orthorhombic CsPtRbS2 (Imm2) was studied in r2SCAN+rVV10, where its distance to the next valence band equals 1.07 eV.
trigonal barium borophosphate (BaBPO5) (P3221) (at T = 600 K) was studied in r²SCAN, where its lattice thermal conductivity equals 1.7 W/(m K), its isotopically pure lattice thermal conductivity equals 1.7 W/(m K), its lattice thermal conductivity in 100 nm grains equals 1.6 W/(m K), its lattice thermal diffusivity equals 0.62 mm²/s, its isochoric heat capacity equals 2.72 MJ/(m³ K) and its heat capacity weighted anharmonic linewidth percent of frequency equals 5.1.
Within r2SCAN+rVV10, SrInSnBi (Pmmm) is found to have a quadrupole coupling size (In) of 125 MHz, a highest NQR line (In) of 20.1 MHz, a field gradient Vzz (Sn) of -17.9 ×10²¹ V/m², a field gradient's asymmetry (Sn) of 0.83, a field gradient Vzz (Bi) of 49.3 ×10²¹ V/m² and a field gradient's asymmetry (Bi) of 0.49.
Within r2SCAN+rVV10, Rb6TcP4 (P63mc) is found to have a largest spin moment within a sphere of 0.25 μB, a mean spin splitting in the top 1 eV of filled states of 0.001 eV, a mean spin splitting in the bottom 1 eV of empty states of 0.006 eV and a largest spin polarisation of a current of 0.0 %.